Computed values

formula & space group & case & method & result \\
\hline
Rb$_{3}$CrCl$_{6}$ & R-3c & T/K = 300 & r2SCAN+U+rVV10 & frequency below which heat is carried in 100 nm grains (50%) 28 cm-1; frequency below which heat is carried in 100 nm grains (90%) 81 cm-1 \\
Mn$_{2}$CoRh$_{9}$ & P4/mmm & - & r2SCAN & net moment 0.00 μB/atom \\
MnFeB$_{2}$(111) surface & Amm2 & outermost layer B, subsurface Fe & r2SCAN & work function 5.03 eV \\
BaZrS3 & Cmcm & - & r2SCAN & net moment 0.00 μB/atom \\